DFT results

Formula, Symmetry, Functional, Formation energy [eV per atom]
Sr₁₀Al₂ClF₂₅, "Fd-3m, No. 227", DFT-r2SCAN, -4.13